Computed values

Rb2LuScS4 (P-3m1) | GGA-PBEsol | cell volume V (Z = 1): 194.7 Å³
Gd2MnCrO6 (P21/c) | r2SCAN+U | cell volume V (Z = 2): 227.8 Å³ | volume per atom: 11.39 Å³
gold(I,III) chloride (AuCl2) (P-1) | rev-vdW-DF2 | cell volume V: 303.1 Å³ | number of atoms in the cell: 12
SnSi2 (I-4m2) | GGA-PBEsol | cell volume V (12 atoms): 293.1 Å³ | volume per atom: 24.42 Å³
AgMgCr2O8 (C2/m) | r2SCAN meta-GGA | cell volume V (Z = 2): 311.0 Å³
copper aluminum ditelluride (CuAlTe2) (R3m) | PET-MAD-S 1.6 (machine-learned potential) | cell volume V (hexagonal axes, Z = 3): 330.3 Å³
rock-salt InAs (Fm-3m) | PET-OMAD-S (machine-learned potential) | cell volume V: 180.9 Å³ | number of atoms in the cell: 8
Hf2Ni2GaBi (P-4m2) | GGA-PBEsol | cell volume V (6 atoms): 107.3 Å³
calcium fluoride (CaF2) (P42/mnm) | r2SCAN meta-GGA | cell volume V: 95.04 Å³ | number of formula units Z: 2 | volume per atom: 15.84 Å³
Sr2GaSbO6 (Fm-3m) | GGA-PBE | cell volume V (40 atoms): 506.3 Å³
ZnCu (Fd-3m) | r2SCAN meta-GGA | cell volume V (Z = 16): 399.9 Å³
NbCd3 (Pm-3m) | DFT-LDA | cell volume V (4 atoms): 73.20 Å³ | volume per atom: 18.30 Å³
B1 cadmium telluride | r2SCAN meta-GGA | cell volume V (Z = 4): 225.3 Å³
GaAlAsN (P3m1) | r2SCAN meta-GGA | cell volume V (8 atoms): 131.0 Å³
CsLiTeSe (P3m1) | PET-OMat-S (machine-learned potential) | cell volume V: 150.4 Å³ | number of formula units Z: 1
SrCdSi (P63/mmc) | GGA-PBEsol | cell volume V (6 atoms): 153.2 Å³ | volume per atom: 25.53 Å³
CsBe2PuF8 (R32) | r2SCAN meta-GGA | cell volume V (hexagonal axes, Z = 3): 599.0 Å³ | volume per atom: 16.64 Å³
Al2In2PAsSb2 (Amm2) | MS1 | cell volume V: 450.2 Å³ | number of atoms in the cell: 16 | volume per atom: 28.14 Å³
PtHf2S5 (P-3m1) | r2SCAN+rVV10 | cell volume V (Z = 2): 341.0 Å³
TlCuSc2O4 (P-3m1) | HSEsol | cell volume V: 106.3 Å³ | number of atoms in the cell: 8
MoReSSe3 (P3m1) | DFT-LDA | cell volume V: 111.4 Å³ | number of atoms in the cell: 6
C18H20N4O4 (P1) | r2SCAN+rVV10 | cell volume V: 401.6 Å³ | number of atoms in the cell: 46
BeCdPb2As4 (I-42m) | r2SCAN+rVV10 | cell volume V (Z = 2): 417.0 Å³ | volume per atom: 26.06 Å³
magnesium (Mg) (Cmcm) | MACE-MPA-0 (machine-learned potential) | cell volume V: 91.02 Å³ | number of atoms in the cell: 4